Calculated properties

At the SevenNet-0 (machine-learned potential) level, ZrLuF<sub>6</sub> in Fm-3m shows a cell volume V of 621.7 Å³ and a number of formula units Z of 4.